Computed values

We ran r²SCAN on orthorhombic CeMgRuRh (space group No. 47) and found that its absorption cross section per unit volume of a small sphere in water from 400 to 700 nm is 11 μm²/μm³ and its absorption cross section per unit volume of a small sphere in water from 700 to 1350 nm is 4.7 μm²/μm³.

When orthorhombic Cu<sub>2</sub>ZnSiTe<sub>2</sub>S<sub>2</sub> (space group No. 42) (at 600 K) is calculated with r²SCAN, the phonon frequency below which 50% of the heat is carried for a grain size of 100 nm is 43 cm⁻¹ and the phonon frequency below which 90% of the heat is carried for a grain size of 100 nm is 72 cm⁻¹.

When triclinic Ca<sub>2</sub>Fe<sub>3</sub>O<sub>8</sub> (space group No. 2) is calculated with HSE, the magnitude of the largest Fe magnetic moment within atomic spheres is 3.31 Bohr magnetons.

We ran r²SCAN on HfZrGe (space group P-62m) and found that its ρλ along the worst axis is 62.0 ×10⁻¹⁶ Ω m².

When V on Zr's site in amorphous ZrO2 (mean over sites, Fermi level at the valence band's top, against bcc V and ω-Zr) is calculated with r²SCAN (remark: the same calculation in HSE06 failed its lab check; a learned potential made the glass), the ΔH<sub>f</sub> of the defect, charge state +1 is 2.11 eV, the ΔH<sub>f</sub> of the defect, charge state 0 is 3.66 eV, the ΔH<sub>f</sub> of the defect, charge state -1 is 5.93 eV and the ΔH<sub>f</sub> of the defect, charge state -2 is 9.46 eV.

When Ni2AsSe2 (space group P63/mmc) is calculated with r2SCAN+rVV10, the nickel 3d density of states at the Fermi energy per eV per nickel atom is 0.46, the arsenic 4s density of states at the Fermi energy per eV per arsenic atom is 0.034, the arsenic 4p density of states at the Fermi energy per eV per arsenic atom is 0.15 and the selenium 4p density of states at the Fermi energy per eV per selenium atom is 0.48.

When cubic Sm<sub>3</sub>Os<sub>4</sub>Ge<sub>13</sub> (space group No. 223) is calculated with r²SCAN (remark: 4f moments left out), the magnetic moment is 0.00 μ_B/atom.

We ran r²SCAN on Li2VPN4 (space group I-4) and found that its E<sub>f</sub> is -0.95 eV atom⁻¹.

When BaSI (space group Immm) is calculated with GGA-PBEsol, the E<sub>f</sub> is -1.75 eV atom⁻¹.

We ran r²SCAN on γ''-NbNi<sub>3</sub> (space group No. 139) (at 600 K) (remark: metallic, and in good metals electrons carry most of the heat; by r2SCAN, their part is 66 W/(m K) at 300 K; the lattice part leaves out scattering by electrons, so may be too high) and found that its lattice thermal conductivity (κ<sub>l</sub>) along [100] is 10 W/(m·K), its LTC along the b-axis is 10 W/(m·K) and its κ<sub>L</sub> along c is 9.6 W/(m·K).

When monoclinic SiP (space group No. 12) (+3% uniaxial strain along [010]) is calculated with r2SCAN+D4, the E(ε) − E(0) is 8.763 meV/atom and the uniaxial stress (+ tensile, − compressive) is 4.432 GPa.

When the LaAl<sub>0.75</sub>Sc<sub>0.25</sub>O<sub>3</sub>/NaTa<sub>0.5</sub>Sb<sub>0.5</sub>O<sub>3</sub> interface, (001) orientation, at the in-plane lattice constant of LaAl<sub>0.75</sub>Sc<sub>0.25</sub>O<sub>3</sub> is calculated with a dielectric-dependent hybrid + spin-orbit coupling, the hole barrier from LaAl<sub>0.75</sub>Sc<sub>0.25</sub>O<sub>3</sub> into NaTa<sub>0.5</sub>Sb<sub>0.5</sub>O<sub>3</sub> is 0.640 eV, the theoretical band gap of LaAl<sub>0.75</sub>Sc<sub>0.25</sub>O<sub>3</sub> is 5.93 eV and the theoretical band gap of NaTa<sub>0.5</sub>Sb<sub>0.5</sub>O<sub>3</sub> is 5.51 eV.

We ran GGA-PBEsol on Ca2MgTeO6 (space group C2/m) (remark: doubtful) and found that its directional harmonic mean hole mass ⟨1/m<sub>h</sub>*⟩⁻¹ is 1.801 mₑ.

We ran r2SCAN+rVV10 on rhombohedral GeP (space group No. 166) and found that its ħω_p is 0.74 eV, its square root of the mean-square Fermi velocity is 3.70 ×10⁵ m/s, its bulk resistivity × electron mean free path is 344 ×10⁻¹⁶ Ω m², its min. plasma freq. is 0.61 eV, its ω<sub>p</sub>,max is 0.95 eV and its resistivity × MFP along the best axis is 231 ×10⁻¹⁶ Ω m².

We ran r²SCAN on hexagonal Zr<sub>2</sub>Ni<sub>3</sub>Si (space group No. 194) and found that its ρλ along the worst axis is 24.0 ×10⁻¹⁶ Ω m².

We ran r²SCAN on tetragonal La<sub>5</sub>AuGa<sub>4</sub> (space group No. 123) and found that its ε′(633 nm) is -6.3 and its imaginary part of the dielectric function at 633 nm is 22.

We ran r²SCAN on Na6CrNi5O12 (space group P-1) and found that its largest atomic spin magnetic moment is 2.500 Bohr magnetons.

We ran HSE06 with spin-orbit coupling where it matters, over all directions on orthorhombic ZrSnTe<sub>4</sub> (space group No. 36) and found that its electron effective mass m* is 0.48 mₑ.

We ran r²SCAN on tetragonal Au<sub>2</sub>AgGe (space group No. 123) and found that its Au–Au nearest-neighbor distance is 2.86 Å, its distance between the nearest silver and germanium atoms is 2.87 Å and its distance between the nearest gold and germanium atoms is 2.87 Å.

When the Ca<sub>Hf</sub>–Ti<sub>Hf</sub> pair in monoclinic HfO<sub>2</sub> (space group No. 14) is calculated with HSE, the E<sub>bind</sub> for (Ca<sub>Hf</sub>–Ti<sub>Hf</sub>)[2−] from Ca<sub>Hf</sub>[2−] + Ti<sub>Hf</sub>[0] (positive = bound) is 0.35 eV and the E<sub>bind</sub> for (Ca<sub>Hf</sub>–Ti<sub>Hf</sub>)[3−] from Ca<sub>Hf</sub>[2−] + Ti<sub>Hf</sub>[1−] (positive = bound) is -0.31 eV.

When cubic NiAlGe (space group No. 216) is calculated with DFT-LDA, the mean atomic volume is 14.1 Å³ per atom.

We ran HSE06 + spin-orbit coupling on Cu2HgSiSeS3 (space group Cm) and found that its thermoelectric power of the undoped crystal along its lowest-resistivity direction at 900 K is -471 uV/K, its S (undoped, second-best conducting axis, 900 K) is -479 uV/K and its thermoelectric power of the undoped crystal along its least conducting principal axis at 900 K is -434 uV/K.

When a Mo<sub>Nb</sub>[0] center in tetragonal NbWMo<sub>6</sub> (space group No. 123) (32-atom cell) is calculated with HSE, the DOS within ~0.4 eV of E<sub>F</sub> is 0.396 states/eV per atom.

We ran r2SCAN+rVV10 on orthorhombic KMgI<sub>3</sub> (space group No. 62) and found that its ρ<sub>calc</sub> is 4.15 g/cc, its formation energy with respect to competing phases is 0 meV/atom and its crystal binding energy relative to isolated atoms is 2.83 eV atom⁻¹.

We ran HSE on a random solid solution of CdGe<sub>0.875</sub>Si<sub>0.125</sub>P<sub>2</sub> (space group No. 122) and found that its band gap to the lowest conduction band at (0.5, 0.5, 0) on the Brillouin zone boundary is 2.02 eV.

We ran r²SCAN on cubic Ba<sub>2</sub>ZrTiO<sub>6</sub> (space group No. 225) and found that its mean Ba on-site force constant is 115 N/m, its mean Zr on-site force constant is 325 N/m, its mean Ti on-site force constant is 279 N/m and its mean O on-site force constant is 154 N/m.

We ran r²SCAN on orthorhombic TiNb<sub>6</sub>Rh (space group No. 65) and found that its magnetic moment is 0.10 μ_B/atom.

When a La<sub>Ba</sub> center in tetragonal BaAu<sub>2</sub>O<sub>4</sub> (space group No. 88) is calculated with r2SCAN with HSE06 band edges (remark: further charges may be stable), the unpaired electron count at charge +1 is 0.00 and the unpaired electron count at charge 0 is 1.

We ran r2SCAN+rVV10 on hexagonal BaZnOTe (space group No. 186) (at 300 K) and found that its lattice component of thermal conductivity (κ<sub>l</sub>) is 3.3 W/(m·K), its κ<sub>lat</sub> without phonon-isotope scattering is 3.3 W/(m·K), its lattice contribution to the thermal conductivity with 100 nm grains is 2.3 W/(m·K), its thermal diffusivity α (lattice only) is 2.2 mm²/s, its constant-volume volumetric heat capacity ρc_v is 1.51 MJ/(m³ K) and its heat-capacity-weighted relative anharmonic linewidth (% of phonon frequency) is 1.9.

When CaBi2PdO6 (space group R3) is calculated with r²SCAN, the EFG tensor eigenvalue V<sub>zz</sub> for Ca is 1.66 ×10²¹ V/m², the η<sub>Q</sub>(Ca) is 0.00, the magnitude of C<sub>Q</sub>(Ca) is 1.64 MHz and the Ca NQR frequency ν<sub>NQR</sub> (highest line) is 0.350 MHz.

When La3Al4Si2 (space group C2/m) is calculated with r²SCAN, the ρλ along the worst axis is 39.7 ×10⁻¹⁶ Ω m².

We ran r²SCAN on cubic CoRhGaAl (space group No. 216) and found that its Co 3d orbital occupancy per atom is 8.0, its centroid of the occupied Co 3d PDOS (E<sub>F</sub> = 0) is -1.90 eV, its Rh 4d orbital occupancy per atom is 8.5, its centroid of the occupied Rh 4d PDOS (E<sub>F</sub> = 0) is -3.25 eV, its Ga 4s orbital occupancy per atom is 1.0 and its centroid of the occupied Ga 4s PDOS (E<sub>F</sub> = 0) is -8.09 eV.